First-principles data

Within DFT-r2SCAN, LaNi2Ga3 [P6/mmm] is found to have a La 5d PDOS per atom integrated over occupied states of 2.3, a La 5d-band center vs. EF (occupied states) of -2.44 eV, a La 4f PDOS per atom integrated over occupied states of 0.2, a La 4f-band center vs. EF (occupied states) of -1.66 eV, a Ni 3d PDOS per atom integrated over occupied states of 8.9 and a Ni 3d-band center vs. EF (occupied states) of -1.72 eV.
Within DFT-r2SCAN, EuSrSi₂N₄ [I4̄, No. 82] is found to have a Eu 5d PDOS per atom integrated over occupied states of 1.0, a europium 5d band centre (filled states only, valence band top at zero) of -4.34 eV, a Eu 4f PDOS per atom integrated over occupied states of 7.0, a europium 4f band centre (filled states only, valence band top at zero) of -0.12 eV, a Si 3p PDOS per atom integrated over occupied states of 1.2 and a silicon 3p band centre (filled states only, valence band top at zero) of -6.59 eV.
Within r2SCAN+U, UGaBaO₅ [C2/c, No. 15] is found to have a U 6d PDOS per atom integrated over occupied states of 1.6, a uranium 6d band centre (filled states only, valence band top at zero) of -3.83 eV, a U 5f PDOS per atom integrated over occupied states of 2.5, a uranium 5f band centre (filled states only, valence band top at zero) of -1.53 eV, an O 2p PDOS per atom integrated over occupied states of 4.8 and an oxygen 2p band centre (filled states only, valence band top at zero) of -2.78 eV.
CoFeLaSi₂ [I4̄m2, No. 119] was studied in DFT-r2SCAN, where its La 5d PDOS per atom integrated over occupied states equals 2.3, its La 5d-band center vs. EF (occupied states) equals -2.81 eV, its La 4f PDOS per atom integrated over occupied states equals 0.2, its La 4f-band center vs. EF (occupied states) equals -1.95 eV, its Fe 3d PDOS per atom integrated over occupied states equals 7.0 and its Fe 3d-band center vs. EF (occupied states) equals -1.93 eV.
Al₃Ga₃Mg₂ [Pmmm, No. 47] was studied in DFT-r2SCAN, where its Ga 4s PDOS per atom integrated over occupied states equals 1.3, its Ga 4s-band center vs. EF (occupied states) equals -5.95 eV, its Ga 4p PDOS per atom integrated over occupied states equals 2.4, its Ga 4p-band center vs. EF (occupied states) equals -3.79 eV, its Al 3p PDOS per atom integrated over occupied states equals 2.2 and its Al 3p-band center vs. EF (occupied states) equals -4.14 eV.
SrCaAu2In4 [Amm2] was studied in DFT-r2SCAN, where its Au 5d PDOS per atom integrated over occupied states equals 9.6, its Au 5d-band center vs. EF (occupied states) equals -5.03 eV, its In 5s PDOS per atom integrated over occupied states equals 1.3, its In 5s-band center vs. EF (occupied states) equals -5.65 eV, its In 5p PDOS per atom integrated over occupied states equals 2.5 and its In 5p-band center vs. EF (occupied states) equals -2.77 eV.
SnCoSc [P4/nmm, No. 129] was studied in DFT-r2SCAN, where its Sc 3d PDOS per atom integrated over occupied states equals 1.9, its Sc 3d-band center vs. EF (occupied states) equals -1.86 eV, its Co 3d PDOS per atom integrated over occupied states equals 7.9, its Co 3d-band center vs. EF (occupied states) equals -2.17 eV, its Sn 5s PDOS per atom integrated over occupied states equals 1.4 and its Sn 5s-band center vs. EF (occupied states) equals -7.88 eV.
UTh₂Ba₃N₆ [C2/m, No. 12] was studied in DFT-r2SCAN, where its U 6d PDOS per atom integrated over occupied states equals 1.9, its U 6d-band center vs. EF (occupied states) equals -3.30 eV, its U 5f PDOS per atom integrated over occupied states equals 2.6, its U 5f-band center vs. EF (occupied states) equals -1.65 eV, its N 2p PDOS per atom integrated over occupied states equals 4.1 and its N 2p-band center vs. EF (occupied states) equals -2.71 eV.